Calculated properties

cadmium diarsenide (CdAs2) (space group I4122, #98), at 3 GPa; PET-OMAD-S (machine-learned potential); lowest optical phonon at the zone centre (negative if imaginary): 41.31 cm⁻¹; mean linear thermal expansion coefficient at 300 K: 3.898 10⁻⁶/K; mean Grüneisen parameter at 300 K: 0.380; heat capacity at constant pressure at 300 K: 71.25 J/(mol K); entropy at 298.15 K: 119.73 J/(mol K)